Computed values

At the r²SCAN+rVV10 level, NaHgAs (Pnma, no. 62) shows a unit-cell volume (12 atoms) of 272.0 Å³ and a volume per atom of 22.67 Å³.

At the DFT-r2SCAN level, LaAg2 (Imma) shows a unit-cell volume (Z = 4) of 292.9 Å³.

According to PET-MAD-S 1.6 (machine-learned potential), PtAg (P63/mmc, no. 194) has a unit-cell volume of 64.71 Å³ and a number of formula units Z of 2.

At the r²SCAN+U level, Ni2F5 (C2/m) shows a unit-cell volume of 159.3 Å³ and a number of atoms in the cell of 14.

At the DFT-r2SCAN level, Ba2ScAuO6 (Fm-3m, no. 225) shows a unit-cell volume of 552.1 Å³, a number of atoms in the cell of 40 and a volume per atom of 13.80 Å³.

According to GFN1-xTB (tight binding), ordered Sn0.2Si0.4Ge0.4 (Cm, no. 8) has a unit-cell volume of 492.8 Å³ and a number of atoms in the cell of 20.

According to DFT-PBEsol, Ba2SiNbS6 (P-3m1, no. 164) has a unit-cell volume of 218.6 Å³ and a number of formula units Z of 1.

According to DFT-r2SCAN, Mo4Si2CN (P-3m1, no. 164) has a unit-cell volume (Z = 1) of 100.6 Å³.